Calculated properties

Q: What does r2SCAN give for Ac2MnN4 (P21/m)?
A: The total DOS at the Fermi energy calculated with SOC is 0.35 per eV per atom.

Task: estimate the r²SCAN+rVV10 result for a single Te ↔ Zn site swap in orthorhombic MoO6TeZn (P21212) (charge: 0).
Answer: E_f (close antisite pair) 2.10 eV

Q: What does r2SCAN give for orthorhombic intermetallic Y2Ni2Au (Cmmm) (remark: metallic, and in good metals electrons carry most of the heat)?
A: The bulk-to-shear modulus ratio is 3.18, the longitudinal sound velocity v_L is 4.07 km/s, the shear-wave speed c_s is 1.92 km/s, the average sound velocity is 2.16 km/s, the characteristic Debye temperature Θ is 240 K and the minimal lattice thermal conductivity (k_min) is 0.62 W/(m·K).

Task: estimate the HISS result for MgHg3SeTe3 (R3m).
Answer: CBM effective mass 0.05 m_e

Q: What does r²SCAN+rVV10 with HSE06 band edges give for In2Se3-tet/GaGeTe bilayer?
A: The electron barrier from GaGeTe into In2Se3-tet is -0.183 eV.

Q: What does TASK give for monoclinic C5H8Se3 (C2/c)?
A: The theoretical E_g is 2.35 eV.

Q: What does AM05 give for tetragonal zirconium nickel phosphide (ZrNi4P2) (P42/mnm)?
A: The near-Fermi-level density of states (DOS, window half-width ≈ 0.4 eV) is 0.709 states/eV per atom.

Task: estimate the r²SCAN + spin-orbit coupling result for La2Te2S (Cmc21).
Answer: number density of carriers of each sign without doping at 900 K 2.6e+16 per cm³

Q: What does r²SCAN+rVV10 give for tetragonal indium tin selenide (InSnSe2) (I4mm)?
A: The distance between the nearest indium and selenium atoms is 2.79 Å and the distance between the nearest tin and selenium atoms is 2.81 Å.

Task: estimate the r²SCAN with HSE06 band edges result for a S substitutional on N (S_N) in orthorhombic CN4Si2 (Aea2) (8b site (0.03, 0.09, 0.06), in equilibrium with the compound's decomposition products).
Answer: defect formation energy at the valence band maximum (q = +1) -0.17 eV, defect formation energy at the valence band maximum (q = 0) 2.45 eV and defect formation energy at the valence band maximum (q = -1) 6.15 eV

Task: estimate the r2SCAN result for cubic silver antimonide (Ag7Sb) (Fm-3m).
Answer: plasma frequency 6.01 eV, root-mean-square Fermi velocity 10.8 ×10⁵ m/s and ρλ 15.1 ×10⁻¹⁶ Ω m²

Q: What does HSE06 give for orthorhombic lithium nickel protactinium sulfide (LiNiPa2S5) (Cmc21)?
A: The magnitude of the largest Ni magnetic moment within atomic spheres is 0.86 μB and the magnitude of the largest Pa magnetic moment within atomic spheres is 0.85 μB.

Q: What does r²SCAN with HSE06 band edges give for As on S's site in Zn3P2S8 (P-4n2) (site 8i at 0.02 0.75 0.86)?
A: The E(+/2+) - E_VBM is 0.08 eV, the E_CBM - E(+/2+) is 3.38 eV, the E(0/+) - E_VBM is 0.66 eV, the E_CBM - E(0/+) is 2.79 eV, the E(-/0) - E_VBM is 1.45 eV and the E_CBM - E(-/0) is 2.01 eV.

Task: estimate the r²SCAN+D4 result for CuBC4N4 (P-43m) (-4.5% uniaxial strain along [001], other dimensions held).
Answer: static dielectric constant ε_0 3.4

Q: What does r2SCAN give for monoclinic CN3Ta2Ti2 (Pm)?
A: The mean Ti-site bond distance (CN = 6) is 2.204 Å.

Task: estimate the PBEsol result for trigonal Al5As5GaN (P3m1).
Answer: minimum optical phonon frequency ω_min at the Γ point (imaginary modes negative) 40.54 cm⁻¹

Task: estimate the WC result for an Os substitutional on Fe (Os_Fe) in tau4-Al3FeSi2 (Pbcn) (on 1 of 4 sublattice sites).
Answer: near-Fermi-level density of states (DOS, window half-width ≈ 0.4 eV) 0.255 states/eV per atom

Task: estimate the r²SCAN+rVV10 result for RbLu5Te8 (C2/m).
Answer: normalized first moment of the occupied Te 5s projected density of states about the VBM -10.59 eV, number of electrons in occupied 5p states per Te atom 4.6 and normalized first moment of the occupied Te 5p projected density of states about the VBM -2.13 eV

Q: What does r²SCAN and r²SCAN+rVV10 give for tetragonal gold gallium selenide (AuGaSe2) (P42/m)?
A: The highest polar LO phonon frequency is 263 cm⁻¹.

Q: What does r²SCAN+rVV10 give for trigonal Ge2Sb2Te5(0001) covered by delafossite PtCoO2(0001)?
A: The minimum interfacial distance is 2.52 Å and the interface dipole potential step ΔV is 0.887 eV.

Task: estimate the HSE06 result for rhombohedral Ge3Pb2Te5 (R3m).
Answer: theoretical E_g 1.03 eV

Task: estimate the r2SCAN result for monoclinic potassium mercury fluoride (KHg3F7) (C2/m).
Answer: average volume per atom 16.1 A^3/atom

Q: What does r²SCAN+rVV10 give for YReNi4 (F-43m)?
A: The near-Fermi-level density of states (DOS, window half-width ≈ 0.2 eV) is 0.776 states/eV per atom, the near-E_F spin polarization is -67.79 % and the largest atomic spin magnetic moment is 1.958 μB.

Task: estimate the r2SCAN result for orthorhombic intermetallic LaMg5In7 (Imm2).
Answer: absorption cross section per unit volume of a small sphere in water from 400 to 700 nm 9.1 μm²/μm³ and absorption cross section per unit volume of a small sphere in water from 700 to 1350 nm 2.7 μm²/μm³